Computed values

Formula  Space group  Method  Formation energy per atom [eV/atom]
AlCr4B5  No. 63  r2SCAN meta-GGA  -0.39
Pd4MgSc2Y  No. 166  r2SCAN meta-GGA  -0.84